Computed values

DFT-PBEsol run on L12 TiIr3 (Pm-3m), Cd substituting for Ir, 1 in 24 finished: DOS within ~0.4 eV of E_F = 0.690 states/eV per atom
PBEsol+SOC run on PtAuNiGa (P4/mmm, no. 123), superlattice period 2 + 2 (remark: doubtful) finished: DOS within ~0.4 eV of E_F = 0.715 states/eV per atom
hybrid DFT (HSE06) run on BaRhPt2Ga4 (R-3m) finished: DOS within ~0.4 eV of E_F = 0.342 states/eV per atom
hybrid DFT (HSE06) run on MgZn2-type BaMg2 finished: DOS within ~0.4 eV of E_F = 0.665 states/eV per atom
hybrid DFT (HSE06) run on Ba2Rh (P42/mnm, no. 136) finished: DOS within ~0.4 eV of E_F = 0.719 states/eV per atom
DFT-PBEsol run on CsCl-type PdAl, germanium atom occupying an aluminum lattice site, sublattice concentration 1/16 finished: DOS within ~0.4 eV of E_F = 0.342 states/eV per atom
DFT (r2SCAN) run on Y2CuInC (P4/mmm) finished: DOS within ~0.4 eV of E_F = 0.631 states/eV per atom
DFT (r2SCAN) run on Nb2W2S7Te (P3m1, no. 156), antimony atom occupying a niobium lattice site (3-fold site), 16.7% Sb doping finished: DOS within ~0.4 eV of E_F = 0.324 states/eV per atom